Q: What does r2SCAN+rVV10 give for HgAuUTe3 (Cmcm)?
A: The net magnetic moment is 0.34 μB/atom.

Q: What does r2SCAN+rVV10 give for YGaTe2 (R-3m)?
A: The net magnetic moment is 0.00 μB/atom.

Q: What does OFR2 give for RbTiBr3 (P63/mmc) (-2.4% biaxial strain in the (11-20) plane, other dimensions held) (remark: doubtful: the k-mesh, or the interpolation on it, may be too coarse)?
A: The net magnetic moment is 0.28 μB/atom.

Q: What does r2SCANh give for Sr20LuAu7O32 (I-42m)?
A: The net magnetic moment is 0.00 μB/atom.

Q: What does r2SCAN+rVV10 give for BPF6 (P1)?
A: The net magnetic moment is 0.00 μB/atom.

Q: What does r2SCAN give for Fe1 Pd2 Rh1 (No. 99)?
A: The net magnetic moment is 1.23 μB/atom.

Q: What does r2SCAN give for HfPt7Cu (P312)?
A: The net magnetic moment is 0.00 μB/atom.

Q: What does r2SCAN give for Li4TeO5 (P-1)?
A: The net magnetic moment is 0.00 μB/atom.

Task: estimate the r2SCAN result for Au1 Cd1 Eu1 (No. 62).
Answer: net magnetic moment 0.00 μB/atom

Q: What does r2SCAN+U give for trigonal weberite Na2MnGaF7?
A: The net magnetic moment is 0.00 μB/atom.

Task: estimate the r2SCAN result for Ac2 Ru1 (No. 62).
Answer: net magnetic moment 0.00 μB/atom

Task: estimate the r2SCAN result for Fe1 N8 Na4 U3 (No. 12).
Answer: net magnetic moment 0.00 μB/atom

Q: What does HSE06 give for Ag3 Cd1 O6 Ti1 Tl1 (No. 188)?
A: The net magnetic moment is 0.00 μB/atom.

Task: estimate the r2SCAN result for Au1 O4 S1 (No. 15).
Answer: net magnetic moment 0.00 μB/atom

Task: estimate the PBEsol result for Au1 Sb31 Sc32 (No. 229).
Answer: net magnetic moment 0.00 μB/atom

Task: estimate the PBEsol+SOC result for Co3Ni (P63/mmc) (-0.8% uniaxial strain along [1-100]).
Answer: net magnetic moment 1.36 μB/atom

Q: What does HSE06 give for Cr1 N4 Ti4 (No. 87) (+1.2% (001) biaxial strain)?
A: The net magnetic moment is 0.28 μB/atom.

Task: estimate the r2SCAN result for PuB2C (R-3m).
Answer: net magnetic moment 0.43 μB/atom

Q: What does r2SCAN+U give for Cr1 Li4 Nb1 O12 W2 (No. 1)?
A: The net magnetic moment is 0.00 μB/atom.

Q: What does r2SCAN give for C1 Fe2 Mn1 Zn1 (No. 123)?
A: The net magnetic moment is 0.00 μB/atom.

Q: What does HSE06+D3 give for In1 Sb3 Se6 (No. 160)?
A: The net magnetic moment is 0.00 μB/atom.

Q: What does r2SCAN+SOC give for In5 Mn1 Yb1 (No. 123) (remark: 4f moments left out)?
A: The net magnetic moment is 0.50 μB/atom.

Q: What does r2SCAN give for Cl6 Cs2 Na1 Sm1 (No. 225)?
A: The net magnetic moment is 0.50 μB/atom.

Q: What does PBEsol give for Ge2 H1 Mg1 Tb2 (No. 127) (remark: 4f moments left out)?
A: The net magnetic moment is 0.00 μB/atom.

Q: What does PBEsol give for Ge3 Y1 (No. 63)?
A: The net magnetic moment is 0.00 μB/atom.

Q: What does r2SCAN give for Mg3Pt3Ru4Ir2O24 (Immm)?
A: The net magnetic moment is 0.00 μB/atom.

Task: estimate the PBEsol result for V (No. 229).
Answer: net magnetic moment 0.00 μB/atom

Task: estimate the r2SCAN+U result for In1 O8 V3 (No. 5).
Answer: net magnetic moment 0.00 μB/atom

Q: What does HSE06 give for N3 Sc1 W1 (No. 161)?
A: The net magnetic moment is 0.00 μB/atom.

Q: What does r2SCAN give for BiAm3Sn4O14 (R-3m)?
A: The net magnetic moment is 0.82 μB/atom.

Task: estimate the PBEsol result for Co4 Mo1 Pt1 (No. 216).
Answer: net magnetic moment 0.48 μB/atom

Q: What does r2SCAN give for Mn5 Mo5 Si6 (No. 38)?
A: The net magnetic moment is 0.82 μB/atom.